First-principles data

Formula; Symmetry; Theory; Result
Cl8 Fe2 K1 V1; No. 2; r2SCAN+U+rVV10; "hole mass (at 15° from the normal to the ac plane) 17 m_e; hole mass (at 15° from a) 23 m_e"
K2Co(HPO3)2·2H2O; C2/m; r2SCAN+U; hole mass (along b) 1.5 m_e
C26H18Br4CuN4O2; No. 2; r2SCAN+rVV10; "hole mass (at 5° from a) 1.4 m_e; hole mass (at 16° from [01−1]) 11 m_e"
Bi2 Ca1 Se4; No. 63; r2SCAN+rVV10; "hole mass (along c) 0.27 m_e; hole mass (along b) 1.0 m_e; hole mass (along a) 1.9 m_e"
TlH2Cl3; C2/c; r2SCAN meta-GGA; "hole mass (at 7° from [10−1]) 0.81 m_e; hole mass (along b) 1.6 m_e; hole mass (at 20° from [101]) 2.0 m_e"
Ce1 Na2 Sb1 Te4; No. 10; r2SCAN+rVV10; hole mass (along b) 42 m_e
Cr3 O12 Tl2; No. 60; r2SCAN meta-GGA; "hole mass (along b) 5.7 m_e; hole mass (along c) 6.0 m_e; hole mass (along a) 12 m_e"
Cl6 Np1 Y1; No. 5; r2SCAN+rVV10; hole mass (at 11° from a) 28 m_e
O2 Rb3 S2 V1; No. 42; r2SCAN+rVV10; "hole mass (along b) 0.92 m_e; hole mass (along c) 1.6 m_e; hole mass (along a) 23 m_e"
F8 Sr2 Zr1; No. 121; r2SCAN meta-GGA; "hole mass (in the ab plane) 8.5 m_e; hole mass (along c) 5.5 m_e"
MgSO4·5H2O; P-1; r2SCAN+rVV10; hole mass (at 16° from a) 32 m_e
I6 In1 Rb2 Tm1; No. 148; r2SCAN+rVV10; "hole mass (in the ab plane) 1.4 m_e; hole mass (along c) 1.3 m_e"
FrCmTe4; No. 125; r2SCAN+rVV10; hole mass (in the ab plane) 0.37 m_e
RbBi2(SeO3)F5; P21/c; r2SCAN meta-GGA; "hole mass (along b) 0.71 m_e; hole mass (along c) 0.75 m_e; hole mass (along a) 4.4 m_e"
Ba1 Na2 Sn1 Te4; No. 121; r2SCAN+rVV10; "hole mass (in the ab plane) 0.47 m_e; hole mass (along c) 2.0 m_e"
Cs1 O6 Pu1 Te1; No. 74; r2SCAN meta-GGA; "hole mass (along c) 3.2 m_e; hole mass (along b) 5.8 m_e; hole mass (along a) 7.1 m_e"
Zn4B2S6O25; P-3; r2SCAN meta-GGA; "hole mass (in the ab plane) 9.2 m_e; hole mass (along c) 36 m_e"
PtSiS; Pbca; r2SCAN meta-GGA; "hole mass (along b) 0.46 m_e; hole mass (along c) 0.50 m_e; hole mass (along a) 0.51 m_e"
Mn1 O10 Si4 Sr1; No. 130; r2SCAN+U; hole mass (in the ab plane) 29 m_e
As4 Sn1 Te7; No. 164; r2SCAN+rVV10; "hole mass (in the ab plane) 0.23 m_e; hole mass (along c) 0.17 m_e"
C28H20Br2HgN8O2; No. 2; r2SCAN+rVV10; hole mass (along a) 1.1 m_e
At1 K1 O6 Pt1; No. 149; r2SCAN meta-GGA; "hole mass (in the ab plane) 3.3 m_e; hole mass (along c) 16 m_e"
Cl8 Fe1 Mg3; No. 12; r2SCAN+U+rVV10; "hole mass (at 3° from a) 19 m_e; hole mass (along b) 48 m_e"
Cu3 H2 Mo2 O10; No. 2; r2SCAN meta-GGA; "hole mass (at 17° from the normal to the ac plane) 8.5 m_e; hole mass (at 17° from [10−1]) 15 m_e"
Ba8 Cr3 N8; No. 12; r2SCAN meta-GGA; "hole mass (at 6° from the normal to the ab plane) 1.4 m_e; hole mass (at 6° from a) 2.3 m_e; hole mass (along b) 4.0 m_e"
Ag2 P2 Th1; No. 164; r2SCAN meta-GGA; "hole mass (in the ab plane) 0.42 m_e; hole mass (along c) 1.0 m_e"
Cl7 Cs3 Ge1; No. 127; r2SCAN+rVV10; "hole mass (in the ab plane) 4.9 m_e; hole mass (along c) 3.3 m_e"
sodium iron trifluoride; No. 63; r2SCAN+U; hole mass (along a) 8.0 m_e
C10H12N2O; P-1; r2SCAN+rVV10; "hole mass (at 18° from the normal to the bc plane) 5.9 m_e; hole mass (at 24° from the normal to the ac plane) 16 m_e; hole mass (at 16° from c) 25 m_e"
Mg2TeSe; I-42d; r2SCAN+rVV10; "hole mass (in the ab plane) 1.8 m_e; hole mass (along c) 1.1 m_e"
SrMg2MnSe4; Cmcm; r2SCAN meta-GGA; "hole mass (along c) 0.55 m_e; hole mass (along a) 3.1 m_e; hole mass (along b) 4.3 m_e"
yttrium sesquichloride; No. 12; r2SCAN+rVV10; "hole mass (along a) 2.2 m_e; hole mass (along b) 3.2 m_e; hole mass (normal to the ab plane) 33 m_e"